Computed values

According to DFT (r2SCAN), AgCuZr in P-6m2 has a R(450 nm) of 60 %, a R(550 nm) of 61 %, a R(633 nm) of 64 % and a R(650 nm) of 63 %.
According to DFT (r2SCAN), Ni2AgAl3 in P4/mmm has a R(450 nm) of 54 %, a R(550 nm) of 47 %, a R(633 nm) of 48 % and a R(650 nm) of 47 %.